## monoclinic C₆H₁₁Cl₃O₂ (P2₁/c, No. 14)
HSE06+D3 results
volume of the unit cell (88 atoms): 903.6 Å³

## tetragonal CaCo₂P₂ (I4/mmm, No. 139)
DFT-PBEsol results
volume of the unit cell: 135.8 Å³
number of formula units Z: 2

## orthorhombic Cs₂K₄Pd₃C₆ (C222₁, No. 20)
DFT-r2SCAN results
volume of the unit cell: 3109 Å³
number of formula units Z: 8

## rhombohedral ZnSeF₆ (R3̄, No. 148)
r2SCAN+rVV10 results
volume of the unit cell (hexagonal axes, Z = 6): 662.9 Å³

## tetragonal Fe₄Co (I4/mmm, No. 139)
r2SCAN+rVV10 results
volume of the unit cell: 114.0 Å³
number of formula units Z: 2

## tetragonal Ti₂VO₆ (P4₂/mnm, No. 136)
r2SCAN+U results
volume of the unit cell (18 atoms): 184.3 Å³

## trigonal SrMgCu₂Cd₂ (P3̄m1, No. 164)
DFT-PBEsol results
volume of the unit cell (6 atoms): 128.2 Å³

## Sn2Te3 (Pnma)
HSE06+D3 results
volume of the unit cell: 594.0 Å³
number of formula units Z: 4
volume per atom: 29.70 Å³